Computed values

In [Fm-3m] by GGA-PBEsol → conventional cell volume 102.4 Å³, number of atoms in the cell 4
AuSn [Fm-3m] by HSE → conventional cell volume 185.4 Å³, number of atoms in the cell 8, volume per atom 23.18 Å³
Ni3Au3Sn2 [Pm] by r²SCAN → conventional cell volume 126.7 Å³, number of atoms in the cell 8
PbHgI<sub>4</sub> [C2/m] by rev-vdW-DF2 → conventional cell volume 475.1 Å³, number of formula units Z 2
FePtNi<sub>6</sub> [P4/mmm] by MACE-MPA-0 (machine-learned potential) → conventional cell volume 93.72 Å³, number of formula units Z 1
orthorhombic GeS [Pnma] by rev-vdW-DF2 → conventional cell volume 166.5 Å³, number of atoms in the cell 8, volume per atom 20.82 Å³
NbCrCo [Imma] by PET-OMat-S (machine-learned potential) → conventional cell volume (12 atoms) 159.8 Å³
InSb<sub>2</sub>S<sub>4</sub>Cl [C2/m] by GGA-PBE → conventional cell volume 832.0 Å³, number of formula units Z 4